- RbTlCoO3 (space group P-1): r2SCAN+U total magnetic moment per formula unit 0.00 μ_B
- Ba8MgZn15O24 (space group Fmm2): r2SCANh magnetic moment per formula unit 0.00 μB
- RuFeNiAl (space group F-43m): r2SCAN magnetic moment 4.57 μB/formula unit
- D019 WIr3: PBEsol magnetic moment 0.00 μB/formula unit
- Rb3VF6 (space group R-3m): r2SCAN+U (remark: the magnetic order is undecided) net moment per formula unit 2.0 μB
- InCrO3 (space group R-3): r2SCAN net moment 0.00 μB/formula unit
- VAlF5 (space group Immm): r2SCAN magnetic moment 3.00 μB/formula unit
- GaAl4N5 (space group I-4): r2SCAN magnetic moment 0.00 μB/formula unit
- Na2IrH7 (space group Imm2): r2SCAN magnetic moment 0.00 μB/formula unit
- FeNiN (space group P4/mmm): r2SCAN net moment 2.87 μB/formula unit
- MgCr2O5 (space group Cmcm): HSE06 (remark: another spin order may be lower) total spin moment per formula unit 4.0 μB
- YFe2Zn (space group R3m): vdW-DF2 (remark: another spin order may be lower) magnetic moment per formula unit 2.58 μB
- Mg15BeTe8S8 (space group C2): HSEsol magnetic moment 0.00 μB per formula unit
- TcOs3 (space group P6_3/mmc): r2SCAN magnetic moment 0.00 μB/formula unit
- SrCd7Zn8Te12Se4 (space group P1): HSEsol total magnetic moment per formula unit 0.00 μ_B
- Be4Sn5As4 (space group F-43m): r2SCAN magnetic moment 0.00 μB per formula unit